## Hf3Ni2Ge3 (Cmcm)
DFT (r2SCAN) results
volume of the unit cell: 508.2 Å³
number of formula units Z: 4
volume per atom: 15.88 Å³

## Si3P4 (Pmn2_1)
LAK results
unit cell volume: 278.5 Å³
number of formula units Z: 2

## CuNbCO5 (P2_1/c)
r2SCAN+rVV10 results
unit-cell volume: 339.8 Å³
number of atoms in the cell: 32

## Ag2ZnSnO4 (Pc)
DFT-PBEsol results
volume of the unit cell: 236.2 Å³
number of formula units Z: 2

## Ti6AgSe8 (R-3)
SevenNet-l3i5 (machine-learned potential) results
volume of the conventional unit cell (hexagonal axes): 1035 Å³
number of formula units Z: 3

## NaTaS2O (P4/mmm)
DFT (LDA) results
cell volume (5 atoms): 88.96 Å³

## HgAlGaSe4 (I-4)
DFT-PBEsol results
volume of the conventional unit cell (14 atoms): 354.5 Å³

## RhPt (R-3m)
PET-OMat-S (machine-learned potential) results
volume of the unit cell (hexagonal axes): 178.1 Å³
number of atoms in the cell: 12
volume per atom: 14.85 Å³

## NiGa2Al (Cmcm)
PET-OMat-S (machine-learned potential) results
volume of the conventional unit cell (Z = 4): 238.7 Å³
volume per atom: 14.92 Å³

## La3YPtCu3 (Pmm2)
DFT (r2SCAN) results
volume of the unit cell: 194.6 Å³
number of formula units Z: 1

## rhombohedral Sb
PBE+D3(BJ) results
unit cell volume (hexagonal axes, 6 atoms): 178.8 Å³

## LaAlH6 (R-3m)
DFT (r2SCAN) results
volume of the unit cell (hexagonal axes): 227.9 Å³
number of formula units Z: 3

## Y2CuAgSe4 (Pm)
MACE-MPA-0 (machine-learned potential) results
unit cell volume: 201.6 Å³
number of atoms in the cell: 8
volume per atom: 25.20 Å³

## B4AsP3 (I-42m)
DFT (r2SCAN) results
cell volume (16 atoms): 194.2 Å³
volume per atom: 12.14 Å³

## BaSr2Mg (P4/mmm)
hybrid DFT (HSE06) results
volume of the unit cell: 200.3 Å³
number of formula units Z: 1

## Li2AgVO4 (I-42m)
r2SCAN+rVV10 results
unit cell volume: 184.8 Å³
number of formula units Z: 2
volume per atom: 11.55 Å³

## Cu4TiTe4 (I-42m)
DFT-PBEsol results
unit-cell volume: 412.9 Å³
number of atoms in the cell: 18
volume per atom: 22.94 Å³

## Sc2ZrS4 (Cmmm)
rVV10 results
volume of the conventional unit cell (Z = 2): 282.0 Å³

## Ga4SbAs3 (P-43m)
DFT-PBE results
cell volume V: 204.7 Å³
number of formula units Z: 1
volume per atom: 25.59 Å³

## LaZrNO2 (Imma)
DFT (r2SCAN) results
conventional cell volume (Z = 4): 282.7 Å³

## Rb2Y2SnSe5 (P2_1/m)
r2SCAN+rVV10 results
volume of the unit cell (20 atoms): 654.0 Å³

## CaCuGa3 (F222)
DFT-PBEsol results
unit cell volume (Z = 4): 358.6 Å³

## CdZnTe2 (R3m)
Stillinger-Weber (force field) results
conventional cell volume (hexagonal axes, 12 atoms): 372.2 Å³
volume per atom: 31.02 Å³

## Ta4Al5 (I4/mmm)
r2SCAN+SOC results
unit cell volume: 293.8 Å³
number of atoms in the cell: 18
volume per atom: 16.32 Å³

## ZnAsP (R3m)
PET-OMAD-S (machine-learned potential) results
conventional cell volume (hexagonal axes, 9 atoms): 156.3 Å³
volume per atom: 17.37 Å³

## Rb2Cd2O3 (P2_1/c)
DFT (r2SCAN) results
cell volume (14 atoms): 271.7 Å³

## Ni (Fm-3m)
DFT (r2SCAN) results
volume of the conventional unit cell (4 atoms): 42.12 Å³

## Pt2Si3 (P6_3/mmc)
DFT-PBEsol results
unit cell volume: 158.7 Å³
number of atoms in the cell: 10

## Na2FeCl4 (Pbam)
r2SCAN+U results
unit-cell volume: 308.0 Å³
number of formula units Z: 2
volume per atom: 22.00 Å³

## Al4P2NAs (Pm)
DFT-PBE results
cell volume V: 148.0 Å³
number of formula units Z: 1

## Ta2VMoC2 (P3m1)
revPBE results
volume of the unit cell: 78.36 Å³
number of atoms in the cell: 6

## Ba2ScO4 (I4/mmm)
DFT-PBEsol results
conventional cell volume: 224.9 Å³
number of formula units Z: 2
volume per atom: 16.07 Å³